First-principles data

We ran r2SCAN on In3Al2F9 [R-3c] and found that its energy separation ΔE to the next valence band is 0.00 eV. When Ba2OI2 [Ibam] is calculated with r²SCAN+rVV10, the energy separation ΔE to the next valence band is 0.06 eV. When TiSi2O6 [Pbca] is calculated with r2SCAN, the energy separation ΔE to the next valence band is 0.00 eV. We ran r2SCAN on PrEr3S6 [P21/m] and found that its energy separation ΔE to the next valence band is 0.32 eV. We ran r²SCAN+rVV10 on PdSCl2 [P-1] and found that its energy separation ΔE to the next valence band is 0.06 eV. When K2ZnBr4 [P21] is calculated with r²SCAN+rVV10, the energy separation ΔE to the next valence band is 0.03 eV. We ran r2SCAN on AgScSe2 [Cm] and found that its energy separation ΔE to the next valence band is 0.15 eV. We ran r2SCAN on NaTlTeF6 [P-31c] and found that its energy separation ΔE to the next valence band is 0.39 eV. When FeAsP [P21/c] is calculated with r2SCAN, the energy separation ΔE to the next valence band is 0.00 eV. We ran r2SCAN on KLiHfO3 [Cmcm] and found that its energy separation ΔE to the next valence band is 0.00 eV. We ran r²SCAN+rVV10 on KHC2O4 [P21/c] and found that its energy separation ΔE to the next valence band is 0.00 eV. When NaGaH4 [Cmcm] is calculated with r2SCAN, the energy separation ΔE to the next valence band is 0.00 eV.